| compound | symmetry | method | remark | result |
|---|---|---|---|---|
| Sr3SiS | No. 221 | DFT-r2SCAN | - | cell volume V (Z = 1) 173.6 Å³ |
| In7Al | Fm-3m | r2SCAN-L | - | cell volume V 825.3 Å³; number of formula units Z 4 |
| Sn | Fm-3m | LDA+SOC | doubtful: the k-mesh, or the interpolation on it, may be too coarse | cell volume V (4 atoms) 103.0 Å³; volume per atom 25.74 Å³ |
| Zn3BeS4 | No. 121 | DFT-r2SCAN | - | cell volume V (16 atoms) 290.9 Å³ |
| In2PN | No. 115 | DFT-PBE | - | cell volume V 83.33 Å³; number of formula units Z 1 |
| Ca2SbI | R-3m | DFT (LDA) | - | cell volume V (hexagonal axes) 385.6 Å³; number of formula units Z 3 |
| NbWMo2Si8 | No. 47 | DFT-HSE06 | - | cell volume V (12 atoms) 162.8 Å³ |
| HfFe8Al4 | No. 139 | DFT-r2SCAN | - | cell volume V (Z = 2) 350.0 Å³ |
| Mg2CdZn3S6 | No. 156 | DFT (LDA) | - | cell volume V 201.6 Å³; number of formula units Z 1 |
| metallic silver | No. 225 | DFT-r2SCAN | - | cell volume V (4 atoms) 69.13 Å³; volume per atom 17.28 Å³ |
| SnAsGe2 | Pmm2 | DFT (LDA) | - | cell volume V 81.61 Å³; number of formula units Z 1; volume per atom 20.40 Å³ |
| NASICON-type sodium zirconium arsenate | - | DFT-r2SCAN | - | cell volume V (hexagonal axes) 1692 Å³; number of atoms in the cell 108 |